{"formula": "Ba₃AgN", "sg": "P6₃/mmc, hexagonal", "xc": "r2SCAN meta-GGA", "volume of the unit cell [Å³]": 347.7, "number of formula units Z": 2, "volume per atom [Å³]": 34.77}
{"formula": "WB₂ (tungsten diboride)", "sg": "R3̄m, rhombohedral", "xc": "DFT (PBEsol)", "unit cell volume (hexagonal axes) [Å³]": 496.3, "number of formula units Z": 18, "volume per atom [Å³]": 9.190}
{"formula": "Nb₂₄As₁₇S₁₀", "sg": "Cm, monoclinic", "xc": "r2SCAN meta-GGA", "unit-cell volume [Å³]": 1812, "number of formula units Z": 2, "volume per atom [Å³]": 17.76}
{"formula": "VMoF8", "sg": "P-1", "xc": "r2SCAN+U+rVV10", "unit cell volume [Å³]": 552.4, "number of formula units Z": 4}